Computed values

Ba3SiO5 (space group P-43m) was studied in r2SCAN, where its max. EO coefficient rij equals 5.10 pm/V, its largest product of the cubed refractive index and the Pockels coefficient equals 30.8 pm/V, its maximum electro-optic figure of merit n³r/ε (ε along the field) equals 2.08 pm/V and its index of refraction equals 1.82.
HP-Bi2O3 was studied in r2SCAN, where its max. EO coefficient rij equals 9.50 pm/V, its largest product of the cubed refractive index and the Pockels coefficient equals 158 pm/V and its maximum electro-optic figure of merit n³r/ε (ε along the field) equals 4.23 pm/V.
Within r2SCAN, ordered BeTe0.5S0.5 (space group I-42d) is found to have a max. EO coefficient rij of 0.45 pm/V and a largest product of the cubed refractive index and the Pockels coefficient of 6.96 pm/V.
Within r2SCAN, RbSb(SO4)F2 (space group Pna2_1) is found to have a max. EO coefficient rij of 3.82 pm/V, a largest product of the cubed refractive index and the Pockels coefficient of 16.8 pm/V and a maximum electro-optic figure of merit n³r/ε (ε along the field) of 1.38 pm/V.
AgInS2 (space group Pna21) was studied in r2SCAN, where its max. EO coefficient rij equals 3.60 pm/V, its largest product of the cubed refractive index and the Pockels coefficient equals 60.1 pm/V and its maximum electro-optic figure of merit n³r/ε (ε along the field) equals 6.23 pm/V.
MgHg2S3 (space group Cmc21) was studied in r2SCAN and r2SCAN+rVV10, where its max. EO coefficient rij equals 9.70 pm/V, its largest product of the cubed refractive index and the Pockels coefficient equals 155 pm/V and its maximum electro-optic figure of merit n³r/ε (ε along the field) equals 10.9 pm/V.